{"compound": "orthorhombic BaRhIn3Sn", "space_group": "Pmma", "method": "r2SCAN", "spectral extent of optical hyperbolicity [eV]": 0.00, "average interband contribution to Im(ε) in the 800–2500 nm range": 31}